When Sr<sub>2</sub>ZnNi<sub>2</sub>(PO<sub>4</sub>)<sub>4</sub> (P1) is calculated with r²SCAN+U, the unit cell volume is 302.0 Å³ and the number of atoms in the cell is 25.

When MnPd<sub>5</sub>Ni<sub>6</sub> (P4/mmm) is calculated with PBEsol, the unit cell volume is 149.3 Å³, the number of formula units Z is 1 and the volume per atom is 12.44 Å³.

When CoNiAs<sub>2</sub> (P-3m1) is calculated with SevenNet-l3i5 (machine-learned potential), the unit cell volume is 56.55 Å³ and the number of atoms in the cell is 4.

When FeCo<sub>2</sub>Pt<sub>5</sub> (Pbam) is calculated with r²SCAN, the unit cell volume (16 atoms) is 225.8 Å³.

We ran r²SCAN+rVV10 on Zn<sub>3</sub>O<sub>2</sub>Se (P2<sub>1</sub>) and found that its unit cell volume (Z = 12) is 1103 Å³ and its volume per atom is 15.32 Å³.

When Sn<sub>3</sub>Si<sub>5</sub> (P-4m2) is calculated with PET-OMAD-S (machine-learned potential), the unit cell volume is 199.9 Å³ and the number of formula units Z is 1.

When Cu<sub>2</sub>SiSe<sub>3</sub> (Cc) is calculated with PET-OMat-S+D3(BJ) (machine-learned potential), the unit cell volume (24 atoms) is 488.5 Å³.

We ran r²SCAN on ZnF<sub>3</sub> (Pm-3m) and found that its unit cell volume (4 atoms) is 54.68 Å³.

We ran r²SCAN+rVV10 on AgSn<sub>4</sub>Se<sub>8</sub> (R-3m) and found that its unit cell volume (hexagonal axes, 39 atoms) is 1012 Å³.

When Ni<sub>4</sub>GaGe (Cmcm) is calculated with r²SCAN, the unit cell volume is 288.5 Å³, the number of atoms in the cell is 24 and the volume per atom is 12.02 Å³.

We ran PET-OMAD-S (machine-learned potential) on AgCu (P4/mmm) and found that its unit cell volume (2 atoms) is 28.04 Å³.

We ran r²SCAN on Y<sub>3</sub>Zn<sub>2</sub>Ga<sub>9</sub> (Immm) and found that its unit cell volume (28 atoms) is 514.9 Å³.

When Rb<sub>2</sub>CdIn<sub>4</sub>As (P4mm) is calculated with PBEsol, the unit cell volume is 481.9 Å³ and the number of atoms in the cell is 16.

We ran r²SCAN+U+rVV10 on cubic perovskite TlMnCl3 (Pm-3m) and found that its unit cell volume (Z = 1) is 124.2 Å³.

When Pt2GeSi (Pmn21) is calculated with PBE, the unit cell volume is 128.5 Å³, the number of formula units Z is 2 and the volume per atom is 16.06 Å³.

When Sr<sub>6</sub>SnO<sub>8</sub> (Fm-3m) is calculated with r²SCAN, the unit cell volume (60 atoms) is 1041 Å³.

We ran r²SCAN on Pd<sub>4</sub>SnSi (Pnma) and found that its unit cell volume is 376.1 Å³ and its number of formula units Z is 4.

We ran r²SCAN on ScSi<sub>2</sub> (I4<sub>1</sub>/amd) and found that its unit cell volume is 207.2 Å³ and its number of formula units Z is 4.

When Ti<sub>3</sub>CrGe<sub>4</sub> (R-3m) is calculated with PBEsol, the unit cell volume (hexagonal axes) is 378.0 Å³, the number of formula units Z is 3 and the volume per atom is 15.75 Å³.

When RuIn2 (Fddd) is calculated with r²SCAN+rVV10, the unit cell volume (Z = 8) is 433.2 Å³.

We ran rVV10 on ordered Ba<sub>1.5</sub>Sr<sub>0.5</sub>TeBr<sub>2</sub> (Pm) and found that its unit cell volume (10 atoms) is 403.9 Å³.

When MnGa (Pm-3m) is calculated with PBE, the unit cell volume is 25.87 Å³ and the number of formula units Z is 1.

When SnMgSe<sub>2</sub> (P6<sub>3</sub>mc) is calculated with BEEF-vdW, the unit cell volume is 240.0 Å³, the number of formula units Z is 2 and the volume per atom is 30.00 Å³.

When FeAu<sub>3</sub>As (I4/mmm) is calculated with r²SCAN+rVV10, the unit cell volume (Z = 4) is 343.0 Å³.